## SrFe12O19 (M-type hexagonal ferrite, P63/mmc, Z = 2, 298 K)
Experimental results
volume of the conventional unit cell: 692.2 Å³, or 10.82 Å³ per atom

## Li8PtO6 (Li8SnO6 type, R-3, hexagonal axes, 45 atoms per cell)
Experimental results
volume of the conventional unit cell: 381.2 Å³, or 8.47 Å³ per atom

## Zn2In2S5 (IIIa, R3m, hexagonal axes, Z = 3, 300 K)
Experimental results
volume of the conventional unit cell: 594 Å³, or 22.00 Å³ per atom

## Ga3Ho (γ, Al3Ho type, R-3m, hexagonal axes, Z = 15)
Experimental results
volume of the conventional unit cell: 1129 Å³, or 18.82 Å³ per atom